compound & space group & functional & remark & result \\
\hline
MgSiCo2 & Fm-3m & DFT (PBEsol) & - & unit cell volume 179.3 Å³; number of formula units Z 4 \\
CdCN2 & R-3m & hybrid DFT (HSE06) & - & unit cell volume (hexagonal axes) 161.0 Å³; number of atoms in the cell 12 \\
CsInCl3 & I4/m & vdW-DF3-opt2 & - & unit cell volume 3129 Å³; number of formula units Z 20 \\
SrBiCuS3 & P21/m & DFT (r2SCAN) & - & unit cell volume (12 atoms) 284.6 Å³ \\
ordered Ga0.25Al0.5In0.25P0.25As0.75 & Pm & hybrid DFT (HSE06) & - & unit cell volume (8 atoms) 188.2 Å³ \\
PdAl2F6 & Fm-3m & DFT (r2SCAN) & doubtful: two programs disagree under PBEsol & unit cell volume 583.9 Å³; number of atoms in the cell 36; volume per atom 16.22 Å³ \\
Na2AuH5 & I4mm & PBEsol+D3 & - & unit cell volume 185.4 Å³; number of atoms in the cell 16 \\
Ti5Co4Ga & P4/mmm & DFT (r2SCAN) & - & unit cell volume (Z = 1) 138.1 Å³ \\
YBiV2O8 & I-4m2 & DFT (PBEsol) & - & unit cell volume (24 atoms) 328.9 Å³ \\
MoMnFeZn & F-43m & DFT-LDA & - & unit cell volume (16 atoms) 188.3 Å³ \\
Al2TaO5F & C2/m & r2SCAN+D4 & - & unit cell volume (36 atoms) 426.2 Å³ \\
Pb2Sn2SeSTe2 & P2/m & optB88-vdW & - & unit cell volume (8 atoms) 244.4 Å³ \\
Y2AsBi & P4/mmm & DFT (PBEsol) & - & unit cell volume 108.5 Å³; number of formula units Z 1 \\
Er2BiTe & R-3m & DFT (PBEsol) & - & unit cell volume (hexagonal axes) 365.5 Å³; number of atoms in the cell 12 \\
Cs2CrO4 & Pnma & vdW-DF2 & - & unit cell volume 633.1 Å³; number of formula units Z 4 \\
Cd2ZnSTe2 & P3m1 & PET-MAD-S 1.6 (machine-learned potential) & - & unit cell volume (Z = 1) 177.2 Å³ \\